Simulation summary

DFT-r2SCAN predicts that Cu5Ti in F-43m, cubic has a formation energy per atom of -0.02 eV per atom.

r²SCAN+rVV10 predicts that PuBa4Cl10 in I4/m, tetragonal has a formation energy per atom of -2.87 eV per atom.

MACE-MPA-0 (machine-learned potential) gives Fe4RuTa in F-43m, cubic a formation energy per atom of -0.11 eV per atom.

r²SCAN+SOC gives Ta4Zr3HfN4 in I4mm, tetragonal a formation energy per atom of -1.26 eV per atom.

DFT-r2SCAN gives CuLuOS in P4/nmm, tetragonal a formation energy per atom of -2.18 eV per atom.

r²SCAN+U predicts that Ni3CuLa8O16 in C2/m, monoclinic has a formation energy per atom of -3.01 eV per atom.

DFT-r2SCAN gives Fr3B12H12Cl in R-3m, rhombohedral a formation energy per atom of -0.55 eV per atom.

DFT-r2SCAN gives TiLi2K2S4 in P42/mcm, tetragonal a formation energy per atom of -1.57 eV per atom.

r²SCAN+rVV10 gives TlBa3US6 in R-3c a formation energy per atom of -1.99 eV per atom.

DFT-r2SCAN gives AgLiKPS4 in I-4, tetragonal a formation energy per atom of -0.87 eV per atom.

DFT-r2SCAN predicts that RhPdBaGe2 in C2, monoclinic has a formation energy per atom of -0.74 eV per atom.

DFT-r2SCAN predicts that AgOsY2C in P4/mmm, tetragonal has a formation energy per atom of -0.47 eV per atom.

PET-OMAD-S (machine-learned potential) gives Pb3SnS3Se in Pmmm, orthorhombic a formation energy per atom of -0.52 eV per atom.

DFT (LDA) predicts that IrAuF6 in R-3 (remark: doubtful) has a formation energy per atom of -1.40 eV per atom.

DFT-r2SCAN predicts that Pd8CuIn2 in C2/m has a formation energy per atom of -0.34 eV per atom.

DFT-r2SCAN predicts that VGaAl2 in I4/mmm has a formation energy per atom of -0.31 eV per atom.